DFT results

* KMgSb (P4/nmm): GGA-PBE unit cell volume 195.2 Å³, number of formula units Z 2, volume per atom 32.54 Å³
* TaNbC2 (No. 166): GGA-PBEsol conventional cell volume (hexagonal axes) 131.9 Å³, number of formula units Z 3, volume per atom 10.99 Å³
* RbAgZrF6 (P312): PET-MAD-S 1.6 (machine-learned potential) volume of the conventional unit cell (Z = 1) 181.9 Å³
* Ba3Zr2O7 (I4/mmm): r²SCAN conventional cell volume 386.1 Å³, number of formula units Z 2, volume per atom 16.09 Å³
* RuCo3Al4 (P4/mmm): GGA-PBEsol cell volume 94.88 Å³, number of atoms in the cell 8, volume per atom 11.86 Å³
* TiSi (No. 166): r²SCAN unit cell volume (hexagonal axes, Z = 3) 89.67 Å³, volume per atom 14.95 Å³
* GaTlTe2 (No. 140): PBE+D3 conventional cell volume 479.4 Å³, number of formula units Z 4
* SnAg2MgSe3Te (No. 8): GGA-PBEsol unit cell volume 450.0 Å³, number of atoms in the cell 16, volume per atom 28.12 Å³
* CsCl-type CsF (Pm-3m): HSE volume of the unit cell 49.44 Å³, number of atoms in the cell 2, volume per atom 24.72 Å³
* GaAl3Pt12 (No. 111): GGA-PBEsol conventional cell volume 233.5 Å³, number of atoms in the cell 16
* WTiNb2O8 (No. 8): PET-OMat-S (machine-learned potential) unit cell volume 335.6 Å³, number of formula units Z 2
* PbCa2O4 (No. 69): GGA-PBEsol (remark: doubtful: it relaxed to a cell whose proportions differ from the given one's by over 8%) volume of the conventional unit cell 420.0 Å³, number of atoms in the cell 28
* TlLuS2 (R-3m): GGA-PBE cell volume (hexagonal axes, 12 atoms) 306.6 Å³
* Ta9RhSb2 (P-3c1): r2SCAN+rVV10 volume of the conventional unit cell (Z = 2) 426.2 Å³
* Ni2IrCo3 (No. 10): r²SCAN cell volume (Z = 1) 68.79 Å³
* InScS3 (No. 62): r²SCAN volume of the unit cell (20 atoms) 513.4 Å³, volume per atom 25.67 Å³